* cubic IrSn₂ in Fm-3m: DFT-PBEsol unit cell volume 254.9 Å³, number of formula units Z 4, volume per atom 21.24 Å³
* tetragonal Na₂BaCu₂Mo₃O₁₂ in I4₁/acd: DFT-r2SCAN unit cell volume 2259 Å³, number of formula units Z 8
* tetragonal Co₃Ni₂Be₅ in P4/mmm: DFT-r2SCAN unit cell volume (Z = 1) 85.50 Å³
* V2W4Mo in P1: DFT-r2SCAN unit cell volume 211.1 Å³, number of atoms in the cell 14
* orthorhombic IrPdSi₂ in Pmc2₁: DFT-r2SCAN unit cell volume 116.1 Å³, number of formula units Z 2
* rhombohedral ordered Ga₀.₇₅Al₀.₂₅P₀.₇₅As₀.₂₅ in R3m: GFN1-xTB (tight binding) unit cell volume (hexagonal axes, 24 atoms) 537.0 Å³
* α-Ga₂O₃: DFT (LDA) unit cell volume (hexagonal axes) 287.1 Å³, number of atoms in the cell 30, volume per atom 9.570 Å³
* trigonal PdO₂ in P-3m1: r²SCAN+rVV10 unit cell volume 33.36 Å³, number of atoms in the cell 3
* ScAlN2 in I41/amd: DFT-PBEsol unit cell volume 158.4 Å³, number of atoms in the cell 16
* monoclinic Ba₄Zn₂PNAs₂ in Pm: PET-OMAD-S (machine-learned potential) unit cell volume 279.8 Å³, number of atoms in the cell 10
* tetragonal Bi₃S₃O₂ in I4/mmm: MACE-MPA-0+D3(BJ) (machine-learned potential) unit cell volume 649.1 Å³, number of atoms in the cell 32, volume per atom 20.28 Å³
* orthorhombic SrTaNO₂ in Pmc2₁: DFT-PBEsol unit cell volume (Z = 2) 130.8 Å³